Crystal	Symmetry	Theory	Conventional cell volume [Å³]	Number of atoms in the cell
Hf-Ta-Fe compound HfTa4Fe5	P4/mmm	r²SCAN	145.8	10